Calculated properties

r2SCAN+rVV10 run on Sc2BiSb (space group R-3m, #166) finished: energy above hull = 7 meV/atom, cohesive energy = 4.44 eV/atom, states at Fermi level = 0.15 per eV per atom, unenhanced Sommerfeld coefficient = 1.44 mJ/(mol K²), density = 6.73 g/cm³, formation energy with spin-orbit coupling = -0.988 eV/atom
DFT-r2SCAN run on Sc3MnZn2 (space group P4/mmm) finished: energy above hull = 30 meV/atom, cohesive energy = 3.32 eV/atom, states at Fermi level = 0.98 per eV per atom, unenhanced Sommerfeld coefficient = 13.92 mJ/(mol K²), density = 4.72 g/cm³